First-principles data

Calculations on rhombohedral La4MgZn2Al (space group R-3m, no. 166) with r²SCAN yield a C11 of 82.9 GPa, a C12 of 28.2 GPa, a C13 of 19.6 GPa, a C33 of 86.6 GPa, a C44 of 18.3 GPa and a C14 of -9.0 GPa.
With r²SCAN, we obtain for triclinic Sr5W2N7 (space group P-1, no. 2) a C44 of 34.8 GPa, a C55 of 27.1 GPa, a C66 of 39.7 GPa, a C14 of 6.1 GPa, a C15 of 10.4 GPa and a C16 of -7.0 GPa.
With r²SCAN, we obtain for orthorhombic BaIn2GaSn (space group Imm2, no. 44) a C44 of 30.6 GPa, a C55 of 22.7 GPa and a C66 of 17.6 GPa.
Calculations on hexagonal YCuIn (space group P-62m, no. 189) with r²SCAN yield a C11 of 144 GPa, a C12 of 41.6 GPa, a C13 of 67.3 GPa, a C33 of 109 GPa and a C44 of 67.8 GPa.